When Pd₄Zn₃ (space group No. 148) is calculated with r²SCAN (remark: elastically unstable), the elastic stiffness constant C15 is 46.6 GPa.